Calculated properties

When trigonal Zr₂PaBa₃O₉ (space group P3̄m1) is calculated with DFT (r2SCAN), the DOS at EF with SOC is 0.21 per eV per atom.
We ran DFT (r2SCAN) on trigonal Al₇Cu₂ (space group P3̄1m) (constrained to the Ag₂Al₇ lattice) (remark: doubtful) and found that its phonon resistivity ρph perpendicular to c at room temperature is 7.683 micro-ohm cm and its electron-phonon coupling parameter is 0.556.
When rhombohedral Ba₆SrZrB₆O₁₈ (space group R3̄) is calculated with DFT (r2SCAN), the highest phonon frequency ω_max is 1347 cm⁻¹, the highest longitudinal-optic mode frequency at the Brillouin zone centre is 1347 cm⁻¹, the mean phonon frequency is 446 cm⁻¹, the first-moment Debye temperature is 856 K, the largest phonon DOS gap is 190 cm⁻¹ and the zero-point vibrational energy is 83.0 meV/atom.
We ran r2SCAN+U on monoclinic NiP₂O₇ (space group P2₁) and found that its formation energy per atom is -1.80 eV/atom.
We ran DFT (LDA) on cubic AlRh₂Ti (space group Fm3̄m) and found that its density of electronic states g(E) within roughly 0.2 eV on either side of the Fermi level is 0.825 states/eV per atom and its average Fermi velocity is 2.624 10⁵ m/s.
We ran DFT (r2SCAN) on Sc2W4Ge3C3 (space group C2/c) and found that its DOS at EF with SOC is 0.44 per eV per atom.
When hexagonal AgEuP (space group P6₃/mmc) is calculated with DFT (r2SCAN), the DOS at EF is 0.13 per eV per atom.
When monoclinic OsPr₂NaO₆ (space group P2₁/c) is calculated with r2SCAN and HSE06, the maximum polar LO phonon wavenumber is 685 cm⁻¹.
Experimentally, Tm2S3 (novel type) has a density of 6.06 g/cm³ (after shock compression). When delta-Tm₂S₃ (space group P2₁/m) is calculated with DFT (r2SCAN) (remark: 4f levels left out), the ΔE_hull is 13 meV/atom and the mass density is 6.34 g cm⁻³.
When orthorhombic VOCl (space group Pmmn) is calculated with r2SCAN+rVV10, the cohesion energy is 5.30 eV/atom.
We ran DFT (r2SCAN) on rhombohedral Nb₂HfScC₄ (space group R3m) and found that its average interband ε₂ between 800 and 2500 nm is 22.
We ran DFT (r2SCAN) on monoclinic Ga₃AuSc₆ (space group P2₁/m) and found that its volume per atom is 20.3 Å^3/atom.
We ran DFT (r2SCAN) on the N 1s core level of WC-type NbN (space group P6̄m2) (reference: TiN, in space group 225) and found that its binding energy EB (EF = 0) is 397.24 eV, its XPS binding energy shift is 0.07 eV, its initial-state contribution to the core-level shift is -0.10 eV and its screening contribution to the core-level shift is 0.16 eV.
When La2AgSi3 (space group Imm2) is calculated with DFT (r2SCAN), the lightness (L*) is 74, the a* value is 1, the b* is 1 and the CIELAB chroma is 1.
We ran DFT (r2SCAN) on lanarkite (Pb₂O₅S) and found that its average Bader volume of Pb is 22.7 Å³, its average Bader volume of S is 3.6 Å³ and its average Bader volume of O is 15.3 Å³.
We ran DFT (r2SCAN) on hexagonal GaCaSi (space group P6₃/mmc) and found that its average Bader volume of Ca is 14.5 Å³, its average Bader volume of Ga is 23.0 Å³ and its average Bader volume of Si is 26.9 Å³.